Simulation summary

r2SCAN + spin-orbit coupling gives the gold selenide Au₂Se (Pn3̄m) a r2SCAN gap with SOC of 1.90 eV.
r2SCAN + spin-orbit coupling predicts that C₁₅H₁₀ClNO₂ (P1̄) has a r2SCAN gap with SOC of 1.80 eV.
r2SCAN + spin-orbit coupling gives CdIn2SnBr6 (P4mm) a r2SCAN gap with SOC of 1.28 eV.
r2SCAN + spin-orbit coupling gives K5TaO4Cl2 (Amm2) a r2SCAN gap with SOC of 4.50 eV.
r2SCAN + spin-orbit coupling predicts that Li₂AgIBr₂ (Cmc2₁) has a r2SCAN gap with SOC of 3.42 eV.
r2SCAN + spin-orbit coupling gives the strontium lutetium protactinium oxide Sr₂LuPaO₆ (P2₁/c) a r2SCAN gap with SOC of 3.34 eV.
r2SCAN + spin-orbit coupling gives the silver magnesium telluride Ag₁₄Mg₂Te₉ (P1̄) a r2SCAN gap with SOC of 0.12 eV.
r2SCAN + spin-orbit coupling gives the zinc indium rhodium oxide ZnInRhO₄ (Imma) a r2SCAN gap with SOC of 1.12 eV.
r2SCAN + spin-orbit coupling predicts that the yttrium zinc nitride YZn₃N₃ (P6₃/mmc) has a r2SCAN gap with SOC of 0.92 eV.
r2SCAN + spin-orbit coupling predicts that the platinum tin selenide PtSnSe (Pca2₁) has a r2SCAN gap with SOC of 0.44 eV.
r2SCAN + spin-orbit coupling predicts that the lithium niobium oxide Li₈Nb₂O₉ (P1̄) has a r2SCAN gap with SOC of 3.87 eV.
r2SCAN + spin-orbit coupling predicts that BaAuScSe₂S (Cmcm) has a r2SCAN gap with SOC of 1.10 eV.
r2SCAN + spin-orbit coupling predicts that the calcium magnesium zinc oxide CaMgZn₂O₄ (I4̄2m) has a r2SCAN gap with SOC of 2.46 eV.
r2SCAN + spin-orbit coupling predicts that C₁₀H₇ClN₄O₇ (P1̄) has a r2SCAN gap with SOC of 2.79 eV.
r2SCAN + spin-orbit coupling gives CsNaPtSb2 (Cmcm) a r2SCAN gap with SOC of 0.49 eV.
r2SCAN + spin-orbit coupling predicts that RbCO2N5 (Cc) has a r2SCAN gap with SOC of 3.25 eV.